Al4C2SeS (space group I-4) | r2SCAN | formation energy -0.64 eV/atom
C₁₈H₂₄N₆NiS₄ (space group C2) | r²SCAN+rVV10 | formation energy -0.04 eV/atom
nickel chromite (NiCr₂O₄) (space group Fd3̄m) | PBE0 | formation energy -2.11 eV/atom; vs experimental value: formation enthalpy = -1375.7 kJ/mol (cubic, 298 K)
NaPbCu₂Br₆ (space group C2/c) | r²SCAN+U+rVV10 | formation energy -0.85 eV/atom
CoSn4 (space group P4/mmm) | r2SCAN | formation energy 0.09 eV/atom
Pb3GeO5 (space group P21) | HSE06 | formation energy -1.31 eV/atom
Ta₂Nb₇ (space group C2/m) | r2SCAN | formation energy 0.00 eV/atom
Mg3VNiCu (space group F-43m) | r2SCAN | formation energy -0.05 eV/atom